{"compound": "orthorhombic disilicon dinitride oxide", "system": "diffusion of interstitial carbon, 2- charge state", "method": "RPA+ on r²SCAN's orbitals", "remark": "this method missed its lab check", "migration barrier along [0 0 1] [eV]": 2.07}
{"compound": "zinc-blende boron nitride", "system": "diffusion of nitrogen-site phosphorus via nitrogen vacancies, 1+ charge state", "method": "HSE", "barrier to long-range migration in three dimensions [eV]": 7.24, "highest TS energy among impurity hops [eV]": 4.96}
{"compound": "monoclinic zinc tungsten oxide", "system": "zinc vacancy (v_Zn) diffusion, ion charge: 2, path: the easiest", "method": "r²SCAN on a learned potential's paths", "activation barrier for hopping [eV]": 1.45}
{"compound": "ZnO", "system": "Be migration by the vacancy mechanism, wurtzite, on Zn's site, paired with a vacancy of Zn, charge -2", "method": "RPA+ on HSE06's orbitals", "remark": "this method missed its lab check", "E_mig for diffusion in three dimensions [eV]": 1.71}
{"compound": "anatase titania", "system": "diffusion of interstitial gold, 1+ charge state", "method": "r²SCAN", "barrier to long-range migration in three dimensions [eV]": 1.07}
{"compound": "hexagonal lanthanum(III) oxide", "system": "diffusion of interstitial zinc, 2+ charge state", "method": "CCSD(T) embedded in RPA+", "remark": "The lowest form's or the saddle's largest moves, in the smaller cell and then in HSE06, add up to over 0.8 Å, so HSE06's value is less sure; this method missed its lab check", "hopping barrier within the (0 0 1) plane [eV]": 0.33}
{"compound": "4H-carborundum", "system": "diffusion of interstitial aluminum, 3+ charge state", "method": "RPA+ on HSE06's orbitals", "remark": "this method missed its lab check", "hopping barrier within the (0 0 1) plane [eV]": 2.49}
{"compound": "CaWO4", "space_group": "I41/a", "system": "Ca migration by the vacancy mechanism, charge: 2, path: the easiest", "method": "HSE06 on a learned potential's paths", "activation barrier for hopping [eV]": 1.79}
{"compound": "zinc-blende gallium(III) arsenide", "system": "diffusion of gallium-site aluminum via gallium vacancies, 3- charge state", "method": "RPA+ on r²SCAN's orbitals", "remark": "this method missed its lab check", "E_mig for diffusion in three dimensions [eV]": 2.02}
{"compound": "Y2O3", "space_group": "Ia-3", "system": "K migration by the interstitial mechanism, bixbyite, charge +1", "method": "HSE", "barrier to long-range migration in three dimensions [eV]": 1.51}
{"compound": "tetragonal Ba2Mn2OSe2F2", "space_group": "#139", "system": "barium vacancy (v_Ba) diffusion, ion charge: 2, path: the easiest", "method": "HSE06 on a learned potential's paths", "activation barrier for hopping [eV]": 1.67}
{"compound": "ordered ferroelectric hafnium zirconate", "system": "diffusion of interstitial hydrogen, 1- charge state", "method": "r²SCAN", "remark": "this method missed its lab check", "migration barrier along [0 0 1] [eV]": 0.74}